Computed values

ordered Ba1.5Ca0.5Ge (Ibam), holes in the valence band | HSE06 + spin-orbit coupling | Seebeck coefficient at 600 K (doping 1e+18 per cm³): 118 μV/K | Seebeck coefficient at 600 K (doping 1e+19 per cm³): 327 μV/K | Seebeck coefficient at 600 K (doping 1e+20 per cm³): 177 μV/K | Seebeck coefficient at 600 K (doping 1e+21 per cm³): 57 μV/K
Zr5TiRh6 (C2/m) | r2SCAN | bulk modulus: 177 GPa
CaYZnIn (F-43m) | r2SCAN | nearest neighbours (Ca–In): 3.21 Å | nearest neighbours (Ca–Zn): 3.21 Å | nearest neighbours (Y–Zn): 3.21 Å
C4H6N4O3S2 (P-1), under 2 GPa pressure | r²SCAN+D3(BJ)-ATM | mean electron effective mass: 2.63 m_e
La12Ni6P (Im-3) | r2SCAN | quadrupole coupling size (Ni): 27.6 MHz | highest NQR line (Ni): 14.2 MHz | field gradient Vzz (P): 0.00 ×10²¹ V/m²
YZnPO (P4/nmm) | r²SCAN+rVV10 | shear modulus: 44 GPa | Young's modulus: 114 GPa
InNiF6 (R-3), +3% uniaxial strain along [0001] | N12 | net magnetic moment: 0.12 μB/atom
double perovskite La2CoPtO6 | r²SCAN+U | formation energy: -2.47 eV/atom
Ca2IrAgN (P4/mmm) | r2SCAN | states at Fermi level with spin-orbit coupling: 0.35 per eV per atom
RbEr2Cu3S5 (Cmcm) | HSE06 (remark: 4f levels left out) | calculated band gap: 2.47 eV
Sc2GaAl (Pmma) | r2SCAN | width of hyperbolic range: 0.00 eV | mean interband ε2 from 800 to 2500 nm: 24
TbCo6Ge6 (P6/mmm) | r2SCAN | electrons per atom (filled shells, Tb 5d): 2.6 | band centre from the Fermi level (filled shells, Tb 5d): -3.94 eV | electrons per atom (filled shells, Co 3d): 8.0 | band centre from the Fermi level (filled shells, Co 3d): -1.94 eV | electrons per atom (filled shells, Ge 4s): 1.4 | band centre from the Fermi level (filled shells, Ge 4s): -9.30 eV
La20Co8C12Te7 (Fm-3m) | r2SCAN | energy above hull: 0.0 meV/atom | cohesive energy: 5.56 eV/atom | density: 6.53 g/cm³ | formation energy with spin-orbit coupling: -0.799 eV/atom
inverse Heusler Mn2CoGa (110), 8.0 Å slab | HISS | density of states within about 0.2 eV of the Fermi level: 0.172 states/eV per atom | spin polarisation near the Fermi level: 21.41 % | largest spin moment on one atom: 4.096 μB
HgZn2Te3 (312) (Imm2) | r²SCAN+rVV10 | surface energy: 0.37 J/m2
CuZr4Se8 (F-43m) | r2SCAN | volume: 24.7 Å³/atom